Simulation summary

HfZrS4 (P2/m) was studied in HSE06+D3, where its mixing enthalpy with respect to R-3m HfS2 and R-3m ZrS2 equals 1.102 meV per atom.